DFT results

* ilmenite-type CoMnO3: r2SCAN+U nearest neighbours (Mn–O) 1.89 Å, nearest neighbours (Co–O) 1.99 Å
* Al4NiPtRu2 (space group R-3m, no. 166): r2SCAN permittivity at 633 nm (ε1) 0.62, permittivity at 633 nm (ε2) 15
* CeNpO8Y2 (space group Pmmm, no. 47): r2SCAN electron density of states mass 4.3 m_e, effective density of conduction states at 300 K 2.2e+20 per cm³, distance to the next conduction band of its spin 0.04 eV, distance to the conduction bottom of the other spin 0.51 eV, hole mass 9.6 m_e, hole density of states mass 6.5 m_e
* BeGeP2 (space group I-42d): r2SCAN electron-phonon coupling λ with 0.1 holes per atom in r2SCAN 0.40, logarithmic mean energy of the phonons that couple with 0.1 holes per atom in r2SCAN 32.5 meV, superconducting temperature by anisotropic theory with 0.1 holes per atom in r2SCAN 1.2 K, superconducting temperature with 0.1 holes per atom in r2SCAN 1.2 K
* CaGe2O5 (space group P-1), (010) surface, ending in O over CaGeO: r2SCAN surface energy 1.59 J/m2
* In5AlP4As2 (space group P3m1), on the lattice of In5AlP4Sb2: PET-OMat-S (machine-learned potential) lowest optical phonon at the zone centre (negative if imaginary) 33.50 cm⁻¹
* Cm2SiBr2 (space group P-3m1, no. 164): r2SCAN+rVV10 sizes of spin moments (with spin-orbit coupling, Cm) 6.60 μB, sizes of spin moments (with spin-orbit coupling, Si) 0.16 μB, net spin moment (with spin-orbit coupling) 13.67 μB per formula unit
* Bi6O12W (space group R-3, no. 148), hole transport: HSE06 + SOC highest power factor over relaxation time (with a coefficient of at least 100 microvolt per K, 300 K) 8.3 ×10¹⁰ W/(m K² s)
* MgSc2Sn (space group P4/mmm, no. 123): r2SCAN lowest optical phonon at the zone centre (negative if imaginary) 140.5 cm⁻¹, resistivity from phonons at 300 K (in the basal plane) 24.97 μΩ cm, resistivity from phonons at 300 K (along c) 30.04 μΩ cm, electron-phonon coupling constant λ 0.224, electrons' mean free path at 300 K 5.937 nm
* BaNiSn3 (space group I4mm, no. 107): PBEsol + SOC plasma energy 4.0 eV, root mean square Fermi speed 0.65 ×10⁶ m/s, states of both spins at Fermi level 0.36 per eV per atom, electron phonon coupling lambda 0.27, transport electron phonon coupling 0.27, phonon energy below which half of the transport coupling lies 12 meV
* Ge24NiSc4V23(010) (space group C2, no. 5): r2SCAN surface energy 1.66 J/m2
* BaSr2GaO4F (space group I4/mcm), interstitial H: r2SCAN with HSE06 band edges transition level above valence band (+1/-1) 4.13 eV, transition level below conduction band (+1/-1) 1.60 eV
* InO5PV (space group P-1, no. 2): HSE06 sizes of the largest moments within atomic spheres (V) 1.53 μB
* CdMoO6Ra2 (space group Fm-3m, no. 225): HSE06 calculated least direct gap 3.84 eV, calculated band gap with spin-orbit coupling 3.64 eV, calculated least direct gap with spin-orbit coupling 3.84 eV
* Sc3Co2In3 (space group Immm): r2SCAN log moment slope with log volume 1.07, hydrostatic bulk modulus 81.4 GPa
* Fm-3m Cu(111) on Pmn21 Te2SO7(010): r2SCAN+rVV10 with HSE06 band edges (remark: this method failed a lab check: a barrier's change between two metals on one substrate) electron barrier 0.334 eV, hole barrier 4.49 eV